Computed values

Mg₂NiP₂ in P3̄m1 was studied in r2SCAN+rVV10, where its conventional cell volume (10 atoms) equals 167.4 Å³.

Within r2SCAN, LaAlSi in I4₁md is found to have a unit cell volume (Z = 4) of 275.2 Å³.

CaZn₃O₄ in Cm was studied in SevenNet-0+D3(BJ) (machine-learned potential), where its unit-cell volume (Z = 2) equals 213.5 Å³.

Within optB88-vdW, ZrNbAs in I4/mmm is found to have a cell volume of 223.4 Å³ and a number of atoms in the cell of 12.